| crystal | space group | method | remark | E_f [eV atom⁻¹] |
|---|---|---|---|---|
| PtPdSi2 | P21/m | r2SCAN+rVV10 | doubtful: it includes the strain energy of another functional's geometry | -0.6 |
| Mn13Pd7Ga | Imm2 | r²SCAN | - | -0.4 |
| K2NaCl3 | P-3m1 | r²SCAN | - | -2.2 |
| InBPSb | P2_1/m | HSE | - | 0.2 |